First-principles data

SrScPt2Zn2 (P-3m1, #164); DFT-r2SCAN; calculated fundamental gap including spin–orbit effects 0.00 eV
Sr5Pd2Au (I4/mcm, #140); DFT-r2SCAN; calculated fundamental gap including spin–orbit effects 0.00 eV
SnTe3 (P4/mmm); DFT-HSE06; calculated fundamental gap including spin–orbit effects 0.00 eV
CuMg30AlO32 (P4/mmm); DFT-HSE06; calculated fundamental gap including spin–orbit effects 3.41 eV
YbFeGe (C2/m); DFT-r2SCAN; calculated fundamental gap including spin–orbit effects 0.00 eV
CoRhTe4 (P2/m, #10); DFT-HSE06; calculated fundamental gap including spin–orbit effects 0.00 eV
Pd4SnTe (Cmcm, #63); DFT-r2SCAN; calculated fundamental gap including spin–orbit effects 0.00 eV
Pd7As2Te (I4/mmm, #139); DFT-HSE06; calculated fundamental gap including spin–orbit effects 0.00 eV